K2DySbTe4 in P2/m by r2SCAN+rVV10 shifted to the HSE06 gap (remark: 4f levels left out) => computed blueshift of the absorption onset from the bandgap 0.20 eV, direct-transition absorption onset at α = 10 × 10⁴ cm⁻¹ 2.26 eV, direct contribution to the absorption coefficient at 589 nm 2.0 per μm, ideal solar cell efficiency for a 0.5 μm thick absorber with direct absorption only 21.8 %
Sr5GeBi2 in Pnma by r2SCAN+rVV10 shifted to the HSE06 gap => computed blueshift of the absorption onset from the bandgap 0.28 eV, direct-transition absorption onset at α = 10 × 10⁴ cm⁻¹ 1.40 eV, direct contribution to the absorption coefficient at 589 nm 35 per μm, ideal solar cell efficiency for a 0.5 μm thick absorber with direct absorption only 16.0 %
Cs5SbO in Immm by r2SCAN+rVV10 shifted to the HSE06 gap => computed blueshift of the absorption onset from the bandgap 0.38 eV, direct-transition absorption onset at α = 10 × 10⁴ cm⁻¹ 1.93 eV, direct contribution to the absorption coefficient at 589 nm 17 per μm, ideal solar cell efficiency for a 0.5 μm thick absorber with direct absorption only 23.8 %
CaNi2O3(O2) in Pmmn by r2SCAN+U shifted to the HSE06 gap => computed blueshift of the absorption onset from the bandgap 0.05 eV, direct-transition absorption onset at α = 10 × 10⁴ cm⁻¹ 1.96 eV, ideal solar cell efficiency for a 0.5 μm thick absorber with direct absorption only 24.4 %
Na3BaSr2Bi3 in Amm2 by r2SCAN shifted to the HSE06 gap + spin-orbit coupling => computed blueshift of the absorption onset from the bandgap 0.22 eV, direct-transition absorption onset at α = 10 × 10⁴ cm⁻¹ 1.56 eV, direct contribution to the absorption coefficient at 589 nm 28 per μm, ideal solar cell efficiency for a 0.5 μm thick absorber with direct absorption only 11.1 %
Cs2CaYbBi2 in P-4m2 by r2SCAN+rVV10 shifted to the HSE06 gap => computed blueshift of the absorption onset from the bandgap 0.27 eV, direct-transition absorption onset at α = 10 × 10⁴ cm⁻¹ 2.43 eV, direct contribution to the absorption coefficient at 589 nm 7.5 per μm, ideal solar cell efficiency for a 0.5 μm thick absorber with direct absorption only 24.7 %
Tl3Sc3PaS8 in R-3m by r2SCAN+rVV10 shifted to the HSE06 gap => computed blueshift of the absorption onset from the bandgap 0.08 eV, direct-transition absorption onset at α = 10 × 10⁴ cm⁻¹ 3.40 eV, direct contribution to the absorption coefficient at 589 nm 0.99 per μm, ideal solar cell efficiency for a 0.5 μm thick absorber with direct absorption only 24.9 %
TlHg2PdF8 in P-1 by r2SCAN shifted to the HSE06 gap => computed blueshift of the absorption onset from the bandgap 0.22 eV, direct-transition absorption onset at α = 10 × 10⁴ cm⁻¹ 4.00 eV, direct contribution to the absorption coefficient at 589 nm 0.00 per μm, ideal solar cell efficiency for a 0.5 μm thick absorber with direct absorption only 10.5 %